Calculated properties

r²SCAN predicts that Cu₂CaSiAs (I4mm, No. 107) has a density of 5.370 g/cm³, a mean distance to the nearest neighbour of 2.510 Å, a lattice constant a of 4.055 Å, a lattice constant c of 10.16 Å and a mean distance from the Cu site to its 4 nearest neighbours of 2.432 Å.